{"formula": "SiGe", "sg": "P6_3mc", "xc": "SCAN", "unit-cell volume [Å³]": 170.4, "number of formula units Z": 4}
{"formula": "Ba2FeNbO6", "sg": "P4/mmm", "xc": "r2SCAN meta-GGA", "volume of the conventional unit cell (Z = 1) [Å³]": 134.2}
{"formula": "NbTaW2", "sg": "Cmm2", "xc": "rev-vdW-DF2", "volume of the unit cell (8 atoms) [Å³]": 134.8, "volume per atom [Å³]": 16.84}
{"formula": "TaNbP2", "sg": "P3m1", "xc": "vdW-DF-C09", "cell volume [Å³]": 75.55, "number of formula units Z": 1}
{"formula": "CaY2GaO", "sg": "P4/mmm", "xc": "r2SCAN meta-GGA", "volume of the unit cell [Å³]": 103.8, "number of formula units Z": 1}
{"formula": "CaInF5", "sg": "C2/c", "xc": "r2SCAN meta-GGA", "unit cell volume [Å³]": 330.1, "number of atoms in the cell": 28, "volume per atom [Å³]": 11.79}
{"formula": "Pt2SnS6", "sg": "C2/m", "xc": "r²SCAN+rVV10", "cell volume V [Å³]": 371.7, "number of formula units Z": 2, "volume per atom [Å³]": 20.65}
{"formula": "Ag4Cd2SiGeSe4Te4", "sg": "C2", "xc": "MACE-MPA-0 (machine-learned potential)", "unit cell volume [Å³]": 962.2, "number of formula units Z": 2, "volume per atom [Å³]": 30.07}
{"formula": "HfReSi", "sg": "P-62m", "xc": "r2SCAN meta-GGA", "cell volume V (Z = 3) [Å³]": 140.7}
{"formula": "BiSbSeTe2", "sg": "P1", "xc": "SevenNet-l3i5+D3(BJ) (machine-learned potential)", "unit cell volume [Å³]": 308.0, "number of atoms in the cell": 10}
{"formula": "Zn2SiS2", "sg": "R3m", "xc": "r2SCAN meta-GGA", "volume of the conventional unit cell (hexagonal axes) [Å³]": 592.5, "number of formula units Z": 6}
{"formula": "KMg2AlS4", "sg": "I-42m", "xc": "HSEsol", "cell volume (Z = 2) [Å³]": 362.4}
{"formula": "Sc5SeS5", "sg": "C2/m", "xc": "r2SCAN meta-GGA", "cell volume V [Å³]": 431.9, "number of atoms in the cell": 22}
{"formula": "Li2AgPd", "sg": "Fm-3m", "xc": "PET-OMat-S (machine-learned potential)", "volume of the unit cell (16 atoms) [Å³]": 231.1, "volume per atom [Å³]": 14.44}
{"formula": "Eu3Al2Ge4O14", "sg": "P321", "xc": "PBE+U", "unit cell volume (Z = 1) [Å³]": 303.8}
{"formula": "Zr5Sn4", "sg": "P6_3/mcm", "xc": "r²SCAN+rVV10", "volume of the unit cell (18 atoms) [Å³]": 398.5}
{"formula": "In2Ga3As5", "sg": "C2", "xc": "PET-OMat-S (machine-learned potential)", "cell volume [Å³]": 520.2, "number of formula units Z": 2}
{"formula": "NbSn4S8Se2", "sg": "P3m1", "xc": "rev-vdW-DF2", "unit cell volume [Å³]": 341.6, "number of formula units Z": 1, "volume per atom [Å³]": 22.78}
{"formula": "NbP", "sg": "I4_1md", "xc": "DFT (PBE)", "unit cell volume [Å³]": 129.1, "number of atoms in the cell": 8}
{"formula": "Ag3V4O12", "sg": "P1", "xc": "r2SCAN meta-GGA", "volume of the unit cell (Z = 2) [Å³]": 486.4}
{"formula": "Zr2Ti2Nb2Ni9", "sg": "P1", "xc": "DFT (PBEsol)", "volume of the unit cell [Å³]": 200.5, "number of formula units Z": 1}
{"formula": "corundum V2O3", "sg": "R-3c", "xc": "RPBE", "unit cell volume (hexagonal axes) [Å³]": 300.6, "number of atoms in the cell": 30}
{"formula": "Pb5SeTe4", "sg": "C2/m", "xc": "revPBE0", "unit cell volume [Å³]": 683.8, "number of formula units Z": 2}
{"formula": "Li3AlP2", "sg": "Cmce", "xc": "r²SCAN+rVV10", "cell volume [Å³]": 777.1, "number of atoms in the cell": 48}
{"formula": "Li2BePCl", "sg": "P4/nmm", "xc": "r2SCAN meta-GGA", "volume of the unit cell [Å³]": 146.1, "number of formula units Z": 2}
{"formula": "KPrTe2", "sg": "R-3m", "xc": "DFT (PBE)", "cell volume (hexagonal axes, Z = 3) [Å³]": 464.8}
{"formula": "YTaO2S2", "sg": "R-3m", "xc": "SevenNet-0 (machine-learned potential)", "cell volume (hexagonal axes, 18 atoms) [Å³]": 289.2}
{"formula": "SrSc4Ni5", "sg": "P4/mmm", "xc": "DFT (PBEsol)", "cell volume (10 atoms) [Å³]": 164.5}
{"formula": "MgCd2Hg2Te5", "sg": "C2/m", "xc": "DFT (PBEsol)", "volume of the unit cell [Å³]": 540.6, "number of formula units Z": 2}
{"formula": "Zn5Se4Te", "sg": "I-4m2", "xc": "PET-OMAD-S (machine-learned potential)", "volume of the unit cell (20 atoms) [Å³]": 469.1, "volume per atom [Å³]": 23.46}
{"formula": "CaGe2P2", "sg": "R-3m", "xc": "DFT-LDA", "unit cell volume (hexagonal axes, 15 atoms) [Å³]": 293.7}
{"formula": "TlIn(CN2)2", "sg": "I-42d", "xc": "r²SCAN+rVV10", "unit-cell volume [Å³]": 541.1, "number of atoms in the cell": 32}